compound, symmetry, method, wavelength at the reflectance minimum [nm], reflectance at the dip minimum [%]
strontium calcium silver germanide SrCaAgGe, F-43m, DFT-r2SCAN, 510, 49